tetragonal MgAu5Al [P4/mmm, tetragonal] by OFR2 → cell volume V (7 atoms) 122.0 Å³